Simulation summary

According to r2SCAN meta-GGA, orthorhombic CCr3Ge [No. 63] has an elastic stiffness C44 of 101 GPa, an elastic stiffness C55 of 104 GPa and an elastic stiffness C66 of 110 GPa.